Computed values

r2SCAN predicts that ZnRhIn2 (P4/mmm) has a volume of the unit cell (Z = 1) of 69.92 Å³.